Computed values

Calculations on LaAc$_2$GaN$_3$ [Cmc2$_1$] with DFT-r2SCAN yield a total spin moment of 0.00 μB per formula unit.

With DFT-r2SCAN, we obtain for Ti$_3$In$_2$Al [P4/mmm] a total spin moment of 0.00 μB per formula unit.